{"compound": "Br₁₀Pr₆Ru", "space_group": "#2", "method": "HSE06", "remark": "4f levels left out", "calculated least direct gap [eV]": 0.66}
{"compound": "FInS₄Sb₂", "space_group": "#12", "method": "HSE06", "calculated least direct gap [eV]": 1.95, "calculated band gap with spin-orbit coupling [eV]": 1.85, "calculated least direct gap with spin-orbit coupling [eV]": 1.91}
{"compound": "Br₃InRb₂", "space_group": "#15", "method": "HSE06", "calculated least direct gap [eV]": 3.74, "calculated band gap with spin-orbit coupling [eV]": 3.67}
{"compound": "NaCl-type SSr", "measured": "smallest direct gap 4.83 eV (NaCl structure, 2 K, at X)", "method": "HSE06", "calculated least direct gap [eV]": 3.96}